Simulation summary

r2SCAN+rVV10 predicts that GaAl(H2S)BrCl5·H2O [P1] has a net magnetization of 0.0 Bohr magnetons per atom. DFT (r2SCAN) predicts that hcp aluminium [P63/mmc] has a net magnetization of 0.0 Bohr magnetons per atom. r2SCAN+rVV10 gives Li2Mg3BiSbTe [P3m1] a net magnetization of 0.0 Bohr magnetons per atom. DFT-LDA gives ZrVS2Se2 [P-6m2] a net magnetization of 0.1 Bohr magnetons per atom. r2SCAN+U gives Mn2GaCrO6 [P1] a net magnetization of 0.0 Bohr magnetons per atom. DFT (r2SCAN) predicts that MnNiIr2 [P4/mmm] has a net magnetization of 0.8 Bohr magnetons per atom. HSE12s predicts that Rh7Ni5 [Pmm2] has a net magnetization of 0.8 Bohr magnetons per atom. r2SCAN+U predicts that BaMn3Ti18O38 [P-1] has a net magnetization of 0.2 Bohr magnetons per atom. DFT (r2SCAN) gives Pd5Cu2Sb [I4/mmm] a net magnetization of 0.0 Bohr magnetons per atom. DFT (r2SCAN) predicts that Y3CoSn [P21/m] has a net magnetization of 0.4 Bohr magnetons per atom. hybrid DFT (HSE06) predicts that Ag4O(NO3)2 [P-4n2] has a net magnetization of 0.0 Bohr magnetons per atom. r2SCAN+U predicts that BaCu2O3 [P41212] has a net magnetization of 0.0 Bohr magnetons per atom. DFT (r2SCAN) gives Hf2FeIr9 [P4/mmm] a net magnetization of 0.2 Bohr magnetons per atom. DFT (r2SCAN) gives Tc3Rh [P63/mmc] a net magnetization of 0.0 Bohr magnetons per atom. r2SCAN+U+rVV10 gives TiVBr6 [P-31m] a net magnetization of 0.0 Bohr magnetons per atom. r2SCAN+U+rVV10 gives Tl3MnBr5 [I4/mcm] a net magnetization of 0.0 Bohr magnetons per atom. DFT (PBEsol) gives Fe7Pd9 [I4/mmm] (-0.5% equibiaxial strain in (110)) (remark: not the ground state) a net magnetization of 0.2 Bohr magnetons per atom. optB86b-vdW predicts that TlAuSe2 [P4/mbm] has a net magnetization of 0.0 Bohr magnetons per atom. DFT (r2SCAN) predicts that UNpO5 [C2/c] has a net magnetization of 0.0 Bohr magnetons per atom. hybrid DFT (HSE06) predicts that aluminum orthovanadate (AlVO4) [P3121] has a net magnetization of 0.0 Bohr magnetons per atom. hybrid DFT (HSE06) predicts that MgSb2O4 [P42/mbc] has a net magnetization of 0.0 Bohr magnetons per atom. DFT (r2SCAN) gives VCoGa2 [P4/mmm] a net magnetization of 0.0 Bohr magnetons per atom. DFT (r2SCAN) predicts that RhPd8Cu2 [C2/m] has a net magnetization of 0.3 Bohr magnetons per atom. DFT (r2SCAN) predicts that Cs8CdIn10 [P4/nnc] has a net magnetization of 0.0 Bohr magnetons per atom.